## film of hexagonal WSe2(0001) on cubic CdS(110)
r2SCAN+rVV10 with HSE06 band edges results
valence band offset ΔEv (positive if lower in CdS): 1.24 eV
conduction band offset ΔEc (positive if lower in CdS): 0.545 eV
observed: the interface of WSe2 with CdS (wurtzite): valence band offset = 0.6 eV (WSe2's edge is the higher, textured CdS(0001) film on WSe2(0001), photoemission)

## film of zinc-blende AlSb(110) on cubic CdSe(110)
r2SCAN+rVV10 with HSE06 band edges results
valence band offset ΔEv (positive if lower in CdSe): 1.17 eV
conduction band offset ΔEc (positive if lower in CdSe): 1.33 eV

## Fm-3m BaO(100) on I4/mmm Sr2ZnN2(001)
r2SCAN+rVV10 with HSE06 band edges results
valence band offset ΔEv (positive if lower in Sr2ZnN2): -1.58 eV
conduction band offset ΔEc (positive if lower in Sr2ZnN2): 0.0252 eV

## film of tetragonal CdZnTe2(100) [zincblende (110)] on tetragonal MgF2(110)
r2SCAN+rVV10 with HSE06 band edges results
valence band offset ΔEv (positive if lower in MgF2): 5.62 eV
conduction band offset ΔEc (positive if lower in MgF2): -2.48 eV